Simulation summary

1. CuTaRe2S4 in No. 2: DFT-r2SCAN magnetic moment 0.00 μB/formula unit